[PBEsol against the same mixture] ErOs3B2 in P6/mmm, compare: mixture: formation energy with respect to competing phases (PBEsol) = 19 meV/atom
[PBEsol against the same mixture] Y2BiAs in R-3m, compare: mixture: formation energy with respect to competing phases (PBEsol) = 23 meV/atom
[PBEsol against the same mixture] Ni2AlSi in P63/mmc, compare: mixture: formation energy with respect to competing phases (PBEsol) = -9 meV/atom